Calculated properties

Within r²SCAN+rVV10, hexagonal Sr<sub>3</sub>Ca<sub>2</sub>Sb<sub>3</sub> (strontium calcium antimonide) (space group #193) is found to have a saturation magnetisation μ_0M_s of 0.043 T.

Within r²SCAN+U, trigonal CsKUF<sub>6</sub> (cesium potassium uranium fluoride) (space group #149) is found to have a saturation magnetisation μ_0M_s of 0.10 T.

Within r²SCAN, trigonal K<sub>6</sub>NaF<sub>8</sub> (potassium sodium fluoride) (space group #162) is found to have a saturation magnetisation μ_0M_s of 0.043 T and a spin polarization at E<sub>F</sub> of -100 %.

Within r²SCAN, tetragonal V<sub>3</sub>Cr<sub>2</sub>Ru intermetallic (space group #123) is found to have a saturation magnetisation μ_0M_s of 0.088 T and a spin polarization at E<sub>F</sub> of -52 %.

Within r²SCAN, hexagonal CoIr intermetallic (space group #187) is found to have a saturation magnetisation μ_0M_s of 1.17 T and a spin polarization at E<sub>F</sub> of -43 %.

rhombohedral Ba<sub>10</sub>Ag<sub>4</sub>Au intermetallic (space group #166) was studied in r²SCAN, where its saturation magnetisation μ_0M_s equals 0.014 T.

Within r²SCAN, tetragonal CoPd<sub>2</sub>Cu intermetallic (space group #123) is found to have a saturation magnetisation μ_0M_s of 0.57 T and a spin polarization at E<sub>F</sub> of -62 %.

Within r²SCAN, orthorhombic Ni<sub>6</sub>PtCu<sub>5</sub> intermetallic (space group #71) is found to have a saturation magnetisation μ_0M_s of 0.27 T and a spin polarization at E<sub>F</sub> of -60 %.

Within r²SCAN, orthorhombic Ni<sub>3</sub>Pt intermetallic (space group #59) is found to have a saturation magnetisation μ_0M_s of 0.68 T and a spin polarization at E<sub>F</sub> of -77 %. When Ni0.75Pt0.25 (alloy) is measured, the saturation moment per atom is 0.44 μB.

Within r²SCAN, rhombohedral NbVCo<sub>6</sub> intermetallic (space group #160) is found to have a saturation magnetisation μ_0M_s of 0.52 T and a spin polarization at E<sub>F</sub> of -58 %.

tetragonal K<sub>4</sub>CuNp<sub>3</sub>O<sub>12</sub> (potassium copper neptunium oxide) (space group #139) was studied in r²SCAN, where its saturation magnetisation μ_0M_s equals 0.079 T.

Sc6BBi2 (space group Fm-3m) was studied in r²SCAN, where its saturation magnetisation μ_0M_s equals 0.25 T and its spin polarization at E<sub>F</sub> equals 60 %.